DFT results

the Boltzmann equation for a metal (r²SCAN, scaled by Ziman's formula, with PBEsol's spin-orbit correction) gives TaMo3 [Imma] (spin-orbit: if heavy) a phonon contribution to the resistivity at 77 K from Ziman's formula with the r2SCAN functional and any spin-orbit coupling (SOC) correction of 0.64 micro-ohm cm.